Computed values

MACE-MPA-0 (machine-learned potential) predicts that intermetallic Ni2MnGa (I4/mmm) has a volume of the conventional unit cell (8 atoms) of 97.45 Å³.

MACE-MPA-0+D3(BJ) (machine-learned potential) predicts that GaAl3O6 (gallium aluminum oxide) (R3) has a volume of the unit cell (hexagonal axes) of 266.1 Å³ and a number of formula units Z of 3.